Computed values

| Compound | Symmetry | Functional | Result |
|---|---|---|---|
| lithium metaniobate | C2/m | SevenNet-l3i5 (machine-learned potential) | volume of the unit cell 259.0 Å³; number of atoms in the cell 20; volume per atom 12.95 Å³ |
| RbAl(SeO4)2 | P-3m1 | DFT (r2SCAN) | volume of the unit cell (12 atoms) 191.3 Å³ |
| Mg5In | R32 | PET-OMAD-S (machine-learned potential) | volume of the unit cell (hexagonal axes, Z = 3) 400.1 Å³ |
| Sc2RhAu6 | C2/m | DFT (r2SCAN) | volume of the unit cell (Z = 2) 313.4 Å³ |
| InGaN2 | R-3m | DFT (PBE) | volume of the unit cell (hexagonal axes) 136.4 Å³; number of atoms in the cell 12 |
| strontium monosulfide | R3m | MS1 | volume of the unit cell (hexagonal axes, 12 atoms) 339.0 Å³; volume per atom 28.25 Å³ |
| Sc2Mn2NiRh3 | Fmmm | DFT (r2SCAN) | volume of the unit cell 477.9 Å³; number of atoms in the cell 32 |
| rutile TiO2 | P42/mnm | SevenNet-l3i5 (machine-learned potential) | volume of the unit cell (Z = 2) 64.21 Å³ |
| SrNb2Au2 | I4/mmm | HISS | volume of the unit cell 220.8 Å³; number of formula units Z 2 |
| Sn3SSe3Te2 | P3m1 | HSE06+D3(BJ) | volume of the unit cell 231.9 Å³; number of atoms in the cell 9 |
| Sc5Pd6Ga | Immm | DFT (r2SCAN) | volume of the unit cell 414.5 Å³; number of formula units Z 2 |
| Ga4SnAs2Se | I-42m | vdW-DF-cx | volume of the unit cell 397.5 Å³; number of formula units Z 2; volume per atom 24.84 Å³ |
| Ir2AuZn3 | P4/mmm | MS0 | volume of the unit cell (Z = 1) 82.59 Å³ |
| Ta2CrFe | Cmcm | DFT (r2SCAN) | volume of the unit cell 237.1 Å³; number of atoms in the cell 16 |
| Rb3OI | P63/mmc | DFT (PBE) | volume of the unit cell (10 atoms) 391.8 Å³ |
| Bi | P63/mmc | PET-OMat-S (machine-learned potential) | volume of the unit cell 171.6 Å³; number of atoms in the cell 4; volume per atom 42.91 Å³ |
| Rb3TiF6 | I4/mmm | DFT (PBEsol) | volume of the unit cell 399.4 Å³; number of atoms in the cell 20 |
| MnZrF6 | R-3 | r2SCAN+U+rVV10 | volume of the unit cell (hexagonal axes) 343.9 Å³; number of atoms in the cell 24; volume per atom 14.33 Å³ |
| ZrSnS2Se2 | Cm | r2SCAN+D3(BJ) | volume of the unit cell (Z = 2) 296.9 Å³; volume per atom 24.74 Å³ |
| TiNb2TaC4 | P2/m | DFT (r2SCAN) | volume of the unit cell (Z = 1) 87.76 Å³ |
| Hf4SiGe3 | Pm | DFT (r2SCAN) | volume of the unit cell 142.6 Å³; number of atoms in the cell 8; volume per atom 17.83 Å³ |
| Ru2CoNiSi8 | R-3m | SevenNet-0 (machine-learned potential) | volume of the unit cell (hexagonal axes) 510.4 Å³; number of formula units Z 3 |
| AlB2-type chromium diboride | - | MACE-MPA-0 (machine-learned potential) | volume of the unit cell (3 atoms) 22.56 Å³; volume per atom 7.520 Å³ |
| LaYCu2 | Fm-3m | PET-OMat-S (machine-learned potential) | volume of the unit cell 363.9 Å³; number of atoms in the cell 16; volume per atom 22.74 Å³ |
| AlGaGe4Sb2 | I-4 | PET-OMat-S (machine-learned potential) | volume of the unit cell 435.8 Å³; number of formula units Z 2 |
| Ti2GeN | P63/mmc | WC | volume of the unit cell (Z = 2) 101.4 Å³; volume per atom 12.68 Å³ |
| YPdHgGe2 | F222 | optPBE-vdW | volume of the unit cell 410.7 Å³; number of formula units Z 4; volume per atom 20.54 Å³ |
| GaIn2BBi4 | P3m1 | PET-OMat-S (machine-learned potential) | volume of the unit cell (Z = 1) 269.5 Å³ |
| LaMgAsO | P4/nmm | r2SCAN+rVV10 | volume of the unit cell 161.3 Å³; number of formula units Z 2; volume per atom 20.17 Å³ |
| Cs2CdTiO4 | I-4 | DFT (LDA) | volume of the unit cell 306.6 Å³; number of formula units Z 2 |
| alpha-CO | P213 | PET-OMat-S+D3(BJ) (machine-learned potential) | volume of the unit cell 168.1 Å³; number of atoms in the cell 8 |
| Ru5Co | P4/mmm | DFT (PBEsol) | volume of the unit cell 77.13 Å³; number of formula units Z 1 |